DFT results

Calculations on TiTaAl (P6₃/mmc) with PBEsol yield a volume of the unit cell (Z = 2) of 97.54 Å³.

With r2SCAN+rVV10, we obtain for Sb2(HPO3)3 (P-1) a unit cell volume of 462.1 Å³ and a number of formula units Z of 2.